DFT results

Within r2SCAN meta-GGA, BiInTeO6 in P-31c is found to have a net magnetic moment μ of 0.0 μB/atom.
Mg4Cu3AgSb4 in I-4c2 was studied in r2SCAN+rVV10, where its net magnetic moment μ equals 0.0 μB/atom.
GdPd2Al3 in P6/mmm was studied in HSE06 hybrid DFT, where its net magnetic moment μ equals 1.2 μB/atom.
1T-vanadium disulfide (+1.2% strain applied along the [11-20] axis) was studied in DFT-LDA, where its net magnetic moment μ equals 0.0 μB/atom.
Rb3SmSb2 in Ia-3 was studied in r2SCAN+rVV10 (remark: 4f moments left out), where its net magnetic moment μ equals 0.0 μB/atom.
Within GGA-PBEsol, V3FeAl2C2 in P3m1 (+1% biaxial strain in the (0001) plane) is found to have a net magnetic moment μ of 0.2 μB/atom.
Mn3PtN in P-4m2 was studied in DFT-LDA, where its net magnetic moment μ equals 0.0 μB/atom.
Within r2SCAN+U, K3CeCl6 in R-3 is found to have a net magnetic moment μ of 0.1 μB/atom.
TiGa3Si2 in Pmma was studied in r2SCAN meta-GGA, where its net magnetic moment μ equals 0.0 μB/atom.
Within HSE06 hybrid DFT, hematophanite-type Pb4Fe3O8Br (at a pressure of 3 GPa) is found to have a net magnetic moment μ of 0.9 μB/atom.
Rb7N12Se in R-3 was studied in r2SCAN meta-GGA, where its net magnetic moment μ equals 0.2 μB/atom.
KCuZrTe3 in P21/m was studied in r2SCAN meta-GGA, where its net magnetic moment μ equals 0.0 μB/atom.
Within r2SCAN meta-GGA, Li2CaPaF8 in I-4 is found to have a net magnetic moment μ of 0.1 μB/atom.
LiAg2F4 in Fddd was studied in r2SCAN meta-GGA, where its net magnetic moment μ equals 0.1 μB/atom.
CaLa2CoO6 in P-1 was studied in r2SCAN+U, where its net magnetic moment μ equals 0.0 μB/atom.
Within GGA-PBEsol, Ba2RuPbS6 in P4/mmm is found to have a net magnetic moment μ of 0.3 μB/atom.
Pt7Ni in Fm-3m (-3% strain applied along the [111] axis) was studied in HSEsol, where its net magnetic moment μ equals 0.4 μB/atom.
Within r2SCAN+U, VO(BO3) in R3m is found to have a net magnetic moment μ of 0.0 μB/atom.
Within r2SCAN+rVV10, (As4SeS2)(As4S3)2 in Cm is found to have a net magnetic moment μ of 0.0 μB/atom.
Cd8Te7S in F-43m was studied in r2SCAN meta-GGA, where its net magnetic moment μ equals 0.0 μB/atom.
Hg2Cd in Pnnm was studied in r2SCAN meta-GGA, where its net magnetic moment μ equals 0.0 μB/atom.
Within r2SCAN meta-GGA, EuReH9 in Cmcm is found to have a net magnetic moment μ of 0.6 μB/atom.
Within r2SCAN meta-GGA, Sr3CoON2 in P4/mmm is found to have a net magnetic moment μ of 0.0 μB/atom.
Within r2SCAN+U+rVV10, KSrFeCl5 in C2/c is found to have a net magnetic moment μ of 0.5 μB/atom.
Mg2NiPd9 in P4/mmm was studied in r2SCAN meta-GGA, where its net magnetic moment μ equals 0.2 μB/atom.
PuAl2 in P6/mmm was studied in WC (remark: not the ground state), where its net magnetic moment μ equals 1.7 μB/atom.
Within r2SCAN+rVV10, Ba2U3S8 in C2/m is found to have a net magnetic moment μ of 0.5 μB/atom.
Within HSE06 hybrid DFT, Mn5B2 in C2/c (+3% uniaxial strain along [010]) (remark: doubtful: the result may owe much to the strain of another method's geometry) is found to have a net magnetic moment μ of 2.1 μB/atom.
Within r2SCAN+rVV10, Y4As2Se3 in C2 is found to have a net magnetic moment μ of 0.0 μB/atom.
Within r2SCAN+rVV10, Sn5Se8 in R-3m is found to have a net magnetic moment μ of 0.0 μB/atom.
Within r2SCAN+rVV10, NdPdBi2 in P4/nmm (remark: 4f moments left out) is found to have a net magnetic moment μ of 0.0 μB/atom.
Within HISS, YMoGe in P4/nmm is found to have a net magnetic moment μ of 0.2 μB/atom.